{"compound": "TaVNi12Ga2", "space_group": "I4/mmm", "method": "MACE-MPA-0 (machine-learned potential)", "unit cell volume [Å³]": 371.6, "number of atoms in the cell": 32}
{"compound": "cubic Laves phase LaAl₂", "method": "DFT-r2SCAN", "unit cell volume [Å³]": 537.5, "number of formula units Z": 8}
{"compound": "Sb", "space_group": "Im-3m", "method": "PET-OMat-S (machine-learned potential)", "volume of the unit cell [Å³]": 54.54, "number of atoms in the cell": 2}
{"compound": "HfTaC2", "space_group": "P4/mmm", "method": "AM05", "unit cell volume (Z = 1) [Å³]": 45.81, "volume per atom [Å³]": 11.45}
{"compound": "Y₃PdAg₂", "space_group": "P3̄m1, No. 164", "method": "PET-OMAD-S (machine-learned potential)", "unit cell volume (Z = 1) [Å³]": 132.7}
{"compound": "NaPO₃", "space_group": "R3̄c, No. 167", "method": "MACE-MPA-0+D3(BJ) (machine-learned potential)", "cell volume V (hexagonal axes, Z = 6) [Å³]": 245.2}
{"compound": "ordered Hf₀.₅Zr₀.₅FeH₃", "space_group": "Amm2, No. 38", "method": "DFT-r2SCAN", "volume of the unit cell [Å³]": 158.0, "number of atoms in the cell": 20}
{"compound": "ScLiO₂", "space_group": "R3̄m, No. 166", "method": "PET-OMat-S (machine-learned potential)", "unit cell volume (hexagonal axes, Z = 3) [Å³]": 153.1, "volume per atom [Å³]": 12.75}